{"formula": "Ba2SrO3", "sg": "Cmcm", "case": "at 1.5 GPa", "xc": "HSE06 hybrid DFT", "calculated band gap [eV]": 4.00}
{"formula": "triclinic K2Ni(H2P2O7)2·2H2O", "sg": "P-1, no. 2", "case": "(001) surface, O termination above H, O and HO, from the bulk band edges", "xc": "HSE06 hybrid DFT", "surface electron affinity [eV]": 1.92}
{"formula": "orthorhombic Mg3O4Zn", "sg": "Cmmm, no. 65", "case": "missing oxygen atom, site 4h at 0.25 0 0.5", "xc": "r2SCAN with HSE06 band edges", "remark": "further charges may be stable", "transition level above valence band (+2/+1) [eV]": 2.70, "transition level below conduction band (+2/+1) [eV]": 2.59, "transition level above valence band (+1/0) [eV]": 3.17, "transition level below conduction band (+1/0) [eV]": 2.12}
{"formula": "orthorhombic MoPt2", "sg": "Immm, no. 71", "case": "-1.5% uniaxial strain along [100]", "xc": "PET-OMat-S (machine-learned potential)", "lowest optical phonon at the zone centre (negative if imaginary) [cm⁻¹]": 98.88}
{"formula": "cubic AgInNi4", "sg": "F-43m, no. 216", "case": "neutral missing indium atom, 24-atom cell", "xc": "SOGGA", "remark": "not the ground state; doubtful", "density of states within about 0.4 eV of the Fermi level [states/eV per atom]": 1.156}
{"formula": "tetragonal O4TaV", "sg": "I4_1md, no. 109", "xc": "HSE06 hybrid DFT", "largest atomic moment [μB]": 1.54, "magnetisation [T]": 0.35, "lead of parallel spins over the best other order [meV per magnetic atom]": 3}
{"formula": "monoclinic silicon diphosphate", "case": "(110) surface, O termination above half a plane of O, O, PO, PO, half a plane of O and O", "xc": "r2SCAN meta-GGA", "surface energy [J/m²]": 0.91}
{"formula": "cubic BrCl3Li4", "sg": "Pm-3m, no. 221", "case": "+1.2% biaxial strain in the (001) plane", "xc": "WC", "volume [Å³ per atom]": 17.6}
{"formula": "a-Hf0.7Nb0.3O2.15 on GaN", "xc": "r2SCAN with hybrid band edges", "remark": "a learned potential made the glass", "hole barrier [eV]": 1.014}
{"formula": "orthorhombic ZrS (zirconium monosulfide)", "sg": "Cmcm, no. 63", "xc": "MACE-MPA-0 (machine-learned potential)", "highest zone-centre vibration of the computed cell [cm⁻¹]": 332.3}
{"formula": "hexagonal C2GaHf4Te", "sg": "P-6m2, no. 187", "xc": "r2SCAN meta-GGA", "mean Bader basin volume (Hf) [Å³]": 13.5, "mean Bader basin volume (Ga) [Å³]": 24.9, "mean Bader basin volume (C) [Å³]": 14.7, "mean Bader basin volume (Te) [Å³]": 26.6}
{"formula": "Ge4SeS3", "sg": "P-1", "case": "electrons", "xc": "r2SCAN + SOC", "Seebeck coefficient at 300 K (doping 1e+18 per cm³) [μV/K]": -526, "Seebeck coefficient at 300 K (doping 1e+19 per cm³) [μV/K]": -336, "Seebeck coefficient at 300 K (doping 1e+20 per cm³) [μV/K]": -180, "Seebeck coefficient at 300 K (doping 1e+21 per cm³) [μV/K]": -50}
{"formula": "orthorhombic Cr3CuIr2Zr6", "sg": "Cmmm, no. 65", "xc": "DFT (PBEsol)", "net moment [μB per atom]": 0.18}
{"formula": "Ti5NbPt2", "sg": "P-4m2", "xc": "r2SCAN meta-GGA", "nearest neighbours (Ti–Nb) [Å]": 2.50, "nearest neighbours (Ti–Ti) [Å]": 2.54, "nearest neighbours (Ti–Pt) [Å]": 2.79}
{"formula": "monoclinic Na2Mg(H2P2O7)2·4H2O", "sg": "P2_1/m, no. 11", "xc": "r2SCAN+rVV10", "mean electron mass [electron masses]": 0.53}
{"formula": "monoclinic FeMn2Ni8Pt", "sg": "Cm, no. 8", "case": "-0.8% biaxial strain in the (100) plane", "xc": "PBEsol+DMFT", "largest lasting moment of a d shell in the paramagnet [μB]": 3.449, "largest instantaneous moment of a d shell [μB]": 3.628}
{"formula": "CsRb3Zn2Pb2", "sg": "Pm", "xc": "r2SCAN meta-GGA", "energy above hull [meV/atom]": 8, "cohesive energy [eV/atom]": 1.65, "density [g/cm³]": 4.64, "formation energy with spin-orbit coupling [eV/atom]": -0.219}
{"formula": "orthorhombic Al5BaPt2", "sg": "Immm, no. 71", "xc": "PBEsol + SOC", "phonon energy below which half of the resistivity at 77 K lies [meV]": 12}
{"formula": "NiFeHfO5", "sg": "Pca21", "xc": "r2SCAN+U", "largest atomic moment [μB]": 3.85, "magnetisation [T]": 0.17, "lead of parallel spins over the best other order [meV per magnetic atom]": -95}
{"formula": "monoclinic Mo5Pd3", "sg": "C2/m, no. 12", "case": "no spin", "xc": "r2SCAN meta-GGA", "volume [Å³ per atom]": 15.4}
{"formula": "HfZr2Pd4As4", "sg": "Pm", "xc": "r2SCAN + SOC", "remark": "The undoped crystal's own electrons and holes change the coefficient by 10 μV/K or more up to 10²⁰ per cm³ at 300 K, up to 10²¹ at 600 K and up to 10²¹ at 900 K, and the second set's often at heavier doping and lower temperature too. Those values, of which some even have their sign reversed, hang on the overlap, and on giving electrons and holes the same relaxation time. r2SCAN can close a real gap. HSE06 gives these bands no gap", "undoped Seebeck coefficient (best conducting, 300 K) [μV/K]": -10, "undoped Seebeck coefficient (best conducting, 600 K) [μV/K]": 4, "undoped Seebeck coefficient (best conducting, 900 K) [μV/K]": 21, "undoped Seebeck coefficient (second, 300 K) [μV/K]": -6, "undoped Seebeck coefficient (second, 600 K) [μV/K]": -2, "undoped Seebeck coefficient (second, 900 K) [μV/K]": -3}
{"formula": "rhombohedral GeSb2Te4 (GST-124)", "sg": "R3m, no. 160", "xc": "r2SCAN and r2SCAN+rVV10", "highest polar longitudinal frequency [cm-1]": 187}
{"formula": "orthorhombic InMn3Pd4", "sg": "Pmma, no. 51", "xc": "r2SCAN meta-GGA", "spin polarisation of a current along its best direction [%]": 1, "largest altermagnetic splitting [eV]": 0.44, "mean altermagnetic splitting [eV]": 0.092, "lead of the best altermagnetic order over the best other [meV per magnetic atom]": -0.9}
{"formula": "Cu12Sb3AsS16", "sg": "Amm2", "xc": "r2SCAN meta-GGA", "bulk over shear modulus": 2.50, "longitudinal sound speed [km/s]": 5.05, "transverse sound speed [km/s]": 2.58, "mean sound speed [km/s]": 2.89, "Debye temperature [K]": 322, "minimum lattice thermal conductivity [W/(m K)]": 0.80}